Task: estimate the r2SCAN+rVV10 result for C7H2AgI3O2 (P21/c).
Answer: elastic modulus c44 15.6 GPa, elastic modulus c55 8.9 GPa, elastic modulus c66 11.5 GPa, elastic modulus c15 -4.5 GPa, elastic modulus c25 2.4 GPa and elastic modulus c35 -9.0 GPa

Q: What does r²SCAN give for tetragonal Ga4 Ni1 Ti5 (No. 123)?
A: The Ni atomic magnetic moment μ(Ni) is 0.44 μB.

Q: What does HSE06 give for monoclinic Ca1 Mn3 O12 V4 (No. 12)?
A: The calculated spin-resolved band gap (one channel) is 4.61 eV.

Task: estimate the HSE06 result for orthorhombic Au1 Cu1 Rb1 Se2 (No. 67).
Answer: calculated band gap 0.00 eV

Task: estimate the LDA (VWN) result for cubic Cu1 Mg2 Ni1 (No. 225).
Answer: electronic density of states near the Fermi level (within about 0.2 eV) 0.418 states/eV per atom and avg. Fermi velocity v_F 7.936 10⁵ m/s

Q: What does r²SCAN give for rhombohedral Mn1 Nb1 S2 (No. 160)?
A: The cell volume per atom is 17.0 A^3/atom.

Task: estimate the r2SCAN+rVV10 result for trigonal Ag1 P2 Se6 Y1 (No. 163).
Answer: axial strain ε_a (%) at a volume strain of 1% 0.17 and Δc/c (%) per 1% ΔV/V 0.67

Task: estimate the r²SCAN result for trigonal Ga3 Zn2 (No. 164).
Answer: E_form 0.12 eV per atom

Task: estimate the r²SCAN result for KLiTiF6 (P21/c).
Answer: compression modulus 17 GPa

Q: What does HSE06 give for Ca3Bi2Te6 (R-3m)?
A: The calculated direct band gap is 1.35 eV.

Task: estimate the r²SCAN result for cubic Pd1 Pt1 Sc1 Zr1 (No. 216).
Answer: plasma energy 5.26 eV, Fermi velocity v_F (rms) 4.95 ×10⁵ m/s and ρ_0λ product 9.04 ×10⁻¹⁶ Ω m²

Q: What does LDA give for Hf3ZrC4 (Pmmm)?
A: The cell volume per atom is 12.1 A^3/atom.

Q: What does r2SCAN+rVV10 with HSE06 band edges give for Cl on O's site in C2H10N2O6P2Zn2 (P21/c) (site 4e at 0.43 0.73 0.2)?
A: The spectral width of the emission at T = 300 K (h⁺ capture, initial q = 0) is 0.99 eV.

Q: What does r2SCAN+rVV10 give for monoclinic Pu1 Te6 Tl3 U2 (No. 12)?
A: The spacing between the uppermost valence band and the next one of like spin is 0.06 eV.

Task: estimate the r²SCAN result for tetragonal Ba2 Nb4 O9 Ta1 (No. 123).
Answer: average atomic basin volume of barium from Bader analysis 21.8 Å^3, average atomic basin volume of tantalum from Bader analysis 9.7 Å^3, average atomic basin volume of niobium from Bader analysis 12.5 Å^3 and average atomic basin volume of oxygen from Bader analysis 12.3 Å^3

Q: What does rVV10 give for monoclinic C14H24Si2 (No. 12) (remark: doubtful)?
A: The electron effective mass is 2.58 m0.

Task: estimate the r2SCAN with HSE06 band edges result for a N dopant on a Se site in monoclinic Mg1 Se3 Zn2 (No. 9) (4a (0.37, 0.41, 0.12), allowed μ_i giving the lowest defect ΔH_f) (remark: further charges may be stable).
Answer: formation energy E_f of the defect with charge +1 for a Fermi level at the top of the valence band 3.33 eV, formation energy E_f of the defect with charge 0 for a Fermi level at the top of the valence band 2.65 eV and formation energy E_f of the defect with charge -1 for a Fermi level at the top of the valence band 3.01 eV

Q: What does r²SCAN give for Hf3CN2 (P-3m1)?
A: The total magnetic moment per atom is 0.00 μB per atom.

Q: What does r2SCAN+rVV10 shifted to the HSE06 gap give for tetragonal Ba1 In2 Se4 (No. 97)?
A: The direct-transition absorption onset at α = 1 × 10⁴ cm⁻¹ is 2.92 eV, the calculated absorption threshold measured from the band-gap energy is 0.05 eV, the direct-transition absorption onset at α = 10 × 10⁴ cm⁻¹ is 3.39 eV, the direct absorption coefficient at 589 nm is 0.00 per μm and the limiting efficiency of a 0.5-micrometre-thick solar cell based on the direct absorption spectrum is 5.5 %.

Task: estimate the r²SCAN result for La2PtP2 (P63/mmc).
Answer: zz component of the La electric-field-gradient tensor in its principal axis system -2.60 ×10²¹ V/m², asymmetry parameter of the electric field gradient at La 0.00, unsigned quadrupole coupling constant (QCC) of La 13.0 MHz and maximum lanthanum nuclear quadrupole resonance (NQR) frequency 2.78 MHz

Task: estimate the r²SCAN result for trigonal Al1 Ge1 Mo1 (No. 153).
Answer: absorptive part of the interband relative permittivity at 3 eV 16 and absorptive part of the interband relative permittivity at 5 eV 17

Task: estimate the AMSET, without screening, in r2SCAN with spin-orbit coupling result for tetragonal As1 In2 P1 (No. 122) (temperature: 600, carriers: holes, doping: 19).
Answer: AMSET-calculated hole mobility μ_h at 600 K 60 cm²/Vs, AMSET thermopower at 600 K for 10¹⁹ cm⁻³ hole doping 393 μV K⁻¹ and p-type PF_max (AMSET, 600 K) 35.6 μW/(cm K²)

Task: estimate the HSE06 + spin-orbit coupling result for positive charge carriers (holes) in cubic B6 Ba8 N12 Sr1 (No. 221).
Answer: maximum PF/τ at 300 K 21 ×10¹⁰ W/(m K² s), maximum PF/τ at 600 K 47 ×10¹⁰ W/(m K² s) and maximum PF/τ at 900 K 58 ×10¹⁰ W/(m K² s)

Task: estimate the r²SCAN result for tetragonal Nb1 Ti1 Zn2 (No. 123) (+2% uniaxial deformation along [100], cell otherwise fixed).
Answer: lowest zone-center optical phonon frequency (negative if imaginary) 144.7 cm-1